First-principles data

We ran r²SCAN on La$_{2}$ZrNi$_{9}$ (space group R$\bar{3}$m) and found that its ρλ along the worst axis is 19.6 ×10⁻¹⁶ Ω m².
We ran r2SCAN+rVV10 on CuIrTe4 (space group C2/m) and found that its ρλ along the worst axis is 38.4 ×10⁻¹⁶ Ω m².
When ordered Ba$_{2}$Sn$_{0.5}$Ge$_{0.5}$ (space group C2/c) is calculated with r²SCAN, the ρλ along the worst axis is 211 ×10⁻¹⁶ Ω m² and the transport spin polarisation is 8 %.
We ran r²SCAN on Sc6RuPd5 (space group Cmmm) and found that its ρλ along the worst axis is 10.8 ×10⁻¹⁶ Ω m².